Simulation summary

At the r²SCAN level, La9Ru4In5 (space group I4/mmm) shows a mean Bader basin volume (La) of 25.3 Å³, a mean Bader basin volume (Ru) of 25.4 Å³ and a mean Bader basin volume (In) of 33.2 Å³.

According to r²SCAN, Er-124 (Ba2ErCu4O8) (remark: metallic, and in good metals electrons carry most of the heat) has a bulk over shear modulus of 2.34, a longitudinal sound speed of 5.23 km/s, a transverse sound speed of 2.73 km/s, a mean sound speed of 3.05 km/s, a Debye temperature of 384 K and a minimum lattice thermal conductivity of 1.1 W/(m K).

At the r²SCAN level, orthorhombic CaPd5Bi2 (space group Immm) shows a calculated band gap of 0.00 eV.

At the LDA level, tetragonal Mn3Ta5 (space group P4/mmm) shows a density of states within about 0.2 eV of the Fermi level of 0.389 states/eV per atom.

At the r²SCAN level, monoclinic Ba4CoAu (space group C2/m) (in the unit cell of Ba4PtAu) shows a mean distance to the nearest neighbour of 3.075 Å and a mean distance from the Co site to its 6 nearest neighbours of 3.078 Å.

At the r²SCAN level, tetragonal NaCu2CmF8 (space group I422) shows an energy above hull of 0.0 meV/atom, a cohesive energy of 4.49 eV/atom, a density of 5.91 g/cm³, a net moment of 5 μB per formula unit and a formation energy with spin-orbit coupling of -2.841 eV/atom.

At the MACE-MPA-0 (machine-learned potential) level, A15 V3Ir (+2.4% biaxial strain parallel to (110)) shows an energy relative to the unstrained cell of 16.64 meV/atom and a mean in-plane stress, positive in tension of 7.910 GPa.

According to r²SCAN, Ra3Bi2MgO9 (space group P-3m1) has a reflectance (450 nm) of 14 %, a reflectance (550 nm) of 14 %, a reflectance (633 nm) of 15 % and a reflectance (650 nm) of 15 %.

At the r2SCAN+rVV10 level, monoclinic Te5S (space group C2) (temperature: 300) shows a lattice thermal conductivity in its best direction at 300 K by the Boltzmann equation in r2SCAN of 2.02 W/(m K), a mean lattice thermal conductivity with one isotope of each element at 300 K by the Boltzmann equation in r2SCAN of 1.41 W/(m K), a share of the heat-carrying phonons' scattering that is by four-phonon collisions at 300 K by the Boltzmann equation in r2SCAN of 6.9 %, a free path beyond which half of the heat is carried at 300 K by the Boltzmann equation in r2SCAN of 23.4 nm, a lattice thermal conductivity along a at 300 K by the Boltzmann equation in r2SCAN of 1.26 W/(m K) and a lattice thermal conductivity along b at 300 K by the Boltzmann equation in r2SCAN of 0.94 W/(m K).

At the r2SCAN+rVV10 level, cubic MgPd(110) deposited on tetragonal germanium dioxide (110) shows a shortest distance across of 2.18 Å and an interface dipole of -1.45 eV.

According to r2SCAN+rVV10 with HSE06 band edges, a trigonal zirconium diselenide (0001)/cubic yttrium platinum antimonide (110) junction has a valence offset (film less substrate) of -0.75 eV and a conduction offset (film less substrate) of -0.55 eV.

At the r²SCAN level, orthorhombic diiron phosphide shows a states at the Fermi level per eV per atom of its element (Fe 3d) of 0.30 and a states at the Fermi level per eV per atom of its element (P 3p) of 0.034.

According to r2SCAN+rVV10, triclinic C18H30O2 (space group P-1) has a calculated band gap of 3.57 eV.

According to r²SCAN, tetragonal LaCuSbO (space group P4/nmm) has a states at the Fermi level of 0.34 per eV per atom.

According to r²SCAN, monoclinic Ba3PdSn3 (space group C2/m) has a field gradient Vzz (Pd) of -9.98 ×10²¹ V/m², a field gradient's asymmetry (Pd) of 0.80, a quadrupole coupling size (Pd) of 159 MHz and a highest NQR line (Pd) of 43.6 MHz.

At the r²SCAN level, monoclinic Sr2Pt2Ge (space group C2/c) shows a quadrupole coupling size (Ge) of 9.31 MHz and a highest NQR line (Ge) of 1.52 MHz.